crystal; space group; functional; remark; result
PdSnTe; Pca2₁, No. 29; r2SCAN+rVV10; -; unit cell volume (12 atoms) 279.2 Å³
InP; -; PET-OMAD-S (machine-learned potential); -; cell volume (8 atoms) 203.4 Å³
Nb₂GaSb₃; P4̄m2, No. 115; r²SCAN; -; "unit cell volume 122.7 Å³; number of formula units Z 1"
NaIn₇As₆Te₂; P4̄m2, No. 115; r²SCAN; -; "unit cell volume 491.4 Å³; number of formula units Z 1; volume per atom 30.71 Å³"
HfSiCSn; P3m1, No. 156; PBEsol; -; "unit-cell volume 151.3 Å³; number of atoms in the cell 8; volume per atom 18.92 Å³"
Cu₂CdSnO₄; C2/m, No. 12; PBE+U+D3(BJ); -; "volume of the unit cell 230.4 Å³; number of atoms in the cell 16; volume per atom 14.40 Å³"
HfZrN; Cmmm, No. 65; PBE; -; "unit cell volume 190.2 Å³; number of atoms in the cell 12; volume per atom 15.85 Å³"
rhombohedral KNbO₃; -; MACE-MPA-0 (machine-learned potential); -; "cell volume V (hexagonal axes) 205.9 Å³; number of formula units Z 3"
ordered Zr₀.₅Ti₀.₅O₂; Pmma, No. 51; PBEsol; -; "cell volume 277.8 Å³; number of atoms in the cell 24"
TlVC₂; R3m, No. 160; PET-OMAD-S (machine-learned potential); -; cell volume (hexagonal axes, 12 atoms) 170.1 Å³
CaCr2O5; P21/m; r²SCAN; "not the ground state; doubtful: this method may have relaxed the cell to another structure than the given one"; "cell volume 195.0 Å³; number of atoms in the cell 16"
Pb₃F₄Br₂; P3̄m1, No. 164; PBEsol; -; "volume of the conventional unit cell 207.3 Å³; number of atoms in the cell 9"
SrB₂; P6/mmm, No. 191; r²SCAN; -; conventional cell volume (Z = 1) 41.94 Å³
IrSnGe; F-43m; r²SCAN; -; "unit-cell volume 234.1 Å³; number of atoms in the cell 12"
NiICl; R3m, No. 160; r2SCAN+rVV10; -; "volume of the unit cell (hexagonal axes) 219.5 Å³; number of formula units Z 3; volume per atom 24.39 Å³"
Hf3GeSi4O16; P1; MACE-MPA-0 (machine-learned potential); -; "unit cell volume (24 atoms) 424.4 Å³; volume per atom 17.68 Å³"
Ni₄In₃Sn₂Sb; P3m1, No. 156; PBEsol; -; volume of the unit cell (Z = 1) 183.2 Å³
K₄V₂O₅; C2/c, No. 15; PBE+U; -; unit cell volume (44 atoms) 862.4 Å³
KLiPb₂S₃; Cm, No. 8; HSE12s+SOC; -; "conventional cell volume 441.7 Å³; number of atoms in the cell 14"
NbAu₄; C2/m, No. 12; HSE06; -; "volume of the unit cell 173.0 Å³; number of formula units Z 2; volume per atom 17.30 Å³"
Cu2Nb3Se6; Cmc21; r²SCAN; -; unit-cell volume (Z = 4) 879.1 Å³
Mg4BiSbAs2O12; Amm2; MACE-MPA-0 (machine-learned potential); -; volume of the unit cell (Z = 2) 543.5 Å³
Zr₂N; I4₁/amd, No. 141; PBEsol; -; volume of the conventional unit cell (Z = 4) 192.0 Å³
Pd₁₂Ga₃Sb; P4/mmm, No. 123; r²SCAN; -; "volume of the conventional unit cell 240.6 Å³; number of formula units Z 1"
Fe₄AuGeC₂; P6̄m2, No. 187; LDA; -; "unit cell volume 84.03 Å³; number of atoms in the cell 8"
Rb₃Au₃Sb₂; R3̄m, No. 166; r2SCAN+rVV10; -; "unit cell volume (hexagonal axes) 774.0 Å³; number of formula units Z 3"
monoclinic NiWO₄; -; RPBE; -; unit cell volume (Z = 2) 135.0 Å³
ScPtPd₂; P4/mmm, No. 123; SCAN; -; unit cell volume (4 atoms) 61.69 Å³
K₅SiN₃; P1̄, No. 2; r²SCAN; -; unit cell volume (36 atoms) 1282 Å³
AlB2-type TiB₂; P6/mmm, No. 191; r²SCAN; -; "unit cell volume 25.53 Å³; number of formula units Z 1; volume per atom 8.511 Å³"
ZnAl2Se4; I-4; PET-OMAD-S (machine-learned potential); -; volume of the unit cell (Z = 2) 329.5 Å³
TaOs₃; Pm3̄m, No. 221; PBE; -; "unit cell volume 60.68 Å³; number of formula units Z 1"